Simulation summary

CaSbAsO6 in P-31m by MACE-MPA-0 (machine-learned potential) -> unit cell volume (18 atoms) 234.2 Å³, volume per atom 13.01 Å³
orthorhombic CdO2Sr in Pnma, orthorhombic by r2SCAN+D3(BJ)-ATM -> unit cell volume (16 atoms) 239.6 Å³
orthorhombic Fe2Ni3Pd3 in Pmmm, orthorhombic by PBEsol -> unit cell volume (Z = 1) 99.04 Å³
monoclinic Al3CoCu2LiNbSc in Pm, monoclinic by PET-OMat-S (machine-learned potential) -> unit cell volume 137.8 Å³, number of formula units Z 1, volume per atom 15.32 Å³
orthorhombic CO4Si in C222_1, orthorhombic by SevenNet-l3i5 (machine-learned potential) -> unit cell volume 260.1 Å³, number of formula units Z 4, volume per atom 10.84 Å³
triclinic ZnV2O6 (zinc metavanadate) in P-1, triclinic by r²SCAN -> unit cell volume 300.8 Å³, number of formula units Z 3
Bi2S3 in R-3m by PBE+D3(BJ) -> unit cell volume (hexagonal axes) 381.0 Å³, number of formula units Z 3, volume per atom 25.40 Å³
trigonal Al3As6BiGa2 in P3m1, trigonal by r2SCAN+SOC -> unit cell volume (Z = 1) 297.2 Å³
cubic Cl6HfIn2 in Fm-3m, cubic by r2SCAN+rVV10 -> unit cell volume 968.4 Å³, number of atoms in the cell 36
Rb2Ca2SbBi in P4mm by HISS+SOC -> unit cell volume (Z = 1) 253.3 Å³, volume per atom 42.22 Å³
Pt2Ni2AgRu3 in I4mm by PET-OMat-S (machine-learned potential) -> unit cell volume (16 atoms) 223.5 Å³
rhombohedral NbO6Pb2Zr in R3m, rhombohedral by r²SCAN -> unit cell volume (hexagonal axes) 422.3 Å³, number of atoms in the cell 30